* AuGaTe2 (I-42d): r²SCAN ρ_calc 7.20 g cm⁻³, cohesion energy 2.97 eV per atom
* Hf3ZrO8 (P1): r²SCAN ρ_calc 9.00 g cm⁻³, energy relative to competing phases 0 meV per atom, cohesion energy 7.75 eV per atom
* ThTa4C5 (P63/mmc), no spin: r²SCAN ρ_calc 13.79 g cm⁻³, cohesion energy 8.19 eV per atom, DOS at EF 0.333 per eV per atom
* BaOs2P2 (I4/mmm): optB86b-vdW ρ_calc 9.70 g cm⁻³, energy relative to competing phases -83 meV per atom, DOS at EF 0.39 per eV per atom
* Zn₄TeO₃ (#215): PBEsol ρ_calc 6.036 g cm⁻³, ⟨dNN⟩ 2.103 Å, a-axis lattice constant 4.936 Å, Te–neighbour distance averaged over the 4 closest atoms 2.460 Å, O–neighbour distance averaged over the 4 closest atoms 2.052 Å
* Ho2RuGa (P4/mmm): r²SCAN ρ_calc 10.02 g cm⁻³, energy relative to competing phases 18 meV per atom, DOS at EF 0.40 per eV per atom
* CuAgF₈ (#44): PBE ρ_calc 3.91 g cm⁻³, cohesion energy 2.40 eV per atom, DOS at EF 0.57 per eV per atom
* AgCdF4 (P21/c): r²SCAN ρ_calc 5.45 g cm⁻³, energy relative to competing phases 48 meV per atom, cohesion energy 3.11 eV per atom